Calculated properties

formula	symmetry	case	functional	remark	outer atoms move out from slab middle (Sr) [Å]
LiSrSb	Pnma, No. 62	(100) facet, a half layer of Sr termination above Li, Sb, Sb, Li, 2 Sr and Li	r2SCAN+rVV10	The ionisation energy lies outside the usual range, so it may be wrong	-0.30